MnCaTlBr₅ (C2/c) was studied in r2SCAN+U+rVV10, where its magnetic moment equals 0.00 μB per atom. Within r2SCAN+U, GaMnBiO₅ (Pbam) is found to have a magnetic moment of 0.00 μB per atom. Within r2SCAN, Ce3Rh7Sb4 (C2/m) (remark: the magnetic order is undecided) is found to have a magnetic moment of 0.08 μB per atom. LaScC2 (C2/m) was studied in r2SCAN, where its magnetic moment equals 0.00 μB per atom. PtBa₂Li₂O₆ (R3̄m) was studied in r2SCAN, where its magnetic moment equals 0.18 μB per atom. Within HSE06, SnMnTl₄F₁₂ (R3̄m) (external pressure of 2 GPa) is found to have a magnetic moment of 0.17 μB per atom. Within r2SCAN, V₁₆InBi₁₅O₆₄ (I4̄m2) is found to have a magnetic moment of 0.00 μB per atom. Within r2SCAN, ZnAg₂SrF₈ (P1̄) is found to have a magnetic moment of 0.00 μB per atom. Within r2SCAN, Sr₅O₁₃As₃ (P6₃/m) is found to have a magnetic moment of 0.00 μB per atom. TaBiCl₈ (C2/c) was studied in rev-vdW-DF2, where its magnetic moment equals 0.00 μB per atom. Within r2SCANh, tetragonal tungstic oxide (P4/nmm) is found to have a magnetic moment of 0.00 μB per atom. Within LDA, Co₃Ti₂ (I4/mmm) (keeping the Fe₂Co₃ lattice) is found to have a magnetic moment of 0.12 μB per atom. Within HSE03, MnCr₂NbO₈ (Cm) is found to have a magnetic moment of 0.67 μB per atom. VCuS₂ (R3m) was studied in r2SCAN, where its magnetic moment equals 0.00 μB per atom. Rh₂Sr₂O₇ (Fd3̄m) was studied in r2SCAN, where its magnetic moment equals 0.36 μB per atom. Cr₃B₇O₁₃Cl (F4̄3c) was studied in r2SCAN+U, where its magnetic moment equals 0.00 μB per atom.